Calculated properties

Pt6ZnBi [P4/mmm] by r2SCAN -> perceptual lightness L* 83, a* (CIELAB colour) 1, color parameter b* -2, colour coordinate C* (CIELAB) 3
SrMgIn [C2/m] by r2SCAN -> perceptual lightness L* 81, a* (CIELAB colour) 2, color parameter b* 0.00, colour coordinate C* (CIELAB) 2
NbV2In [P4/mmm] by r2SCAN -> perceptual lightness L* 78, a* (CIELAB colour) 0.00, color parameter b* -1, colour coordinate C* (CIELAB) 1
ScCu$_5$Ga$_7$ [Imm2] by r2SCAN -> perceptual lightness L* 85, a* (CIELAB colour) 0.00, color parameter b* -1, colour coordinate C* (CIELAB) 1